{"compound": "NiPt6Cu", "space_group": "P4/mmm", "method": "r²SCAN", "energy above the ground-state hull [meV atom⁻¹]": 8, "E_coh [eV/atom]": 5.44, "electronic density of states at the Fermi level N(EF) [per eV per atom]": 0.86, "bare electronic specific heat coefficient γ [mJ/(mol K²)]": 16.16, "density [g/cm^3]": 18.67, "ΔHf (incl. SOC) [eV/atom]": -0.102}